ZnFeO(PO₄) (Cc) by r2SCAN+U => max. atomic moment 3.92 μB, μ_0M_s 0.00 T, lowest energy among non-FM spin configurations, referenced to FM -112 meV per magnetic atom
Bi₁₅PtV₁₆O₆₄ (I4̄m2) by DFT-r2SCAN (remark: the magnetic order is undecided) => max. atomic moment 0.54 μB, μ_0M_s 0.01 T
Fe2MoO6 (C2) by r2SCAN+U => max. atomic moment 3.87 μB, μ_0M_s 0.00 T
SrLa₂Cu₂O₇ (I4mm) by DFT-r2SCAN => max. atomic moment 0.71 μB, μ_0M_s 0.00 T, lowest energy among non-FM spin configurations, referenced to FM -83 meV per magnetic atom
Fe₅Al₄Si (R3̄m) by revTPSS => max. atomic moment 0.54 μB, μ_0M_s 0.24 T, absolute DOS spin polarization at E_F 67 %, lowest energy among non-FM spin configurations, referenced to FM 14 meV per magnetic atom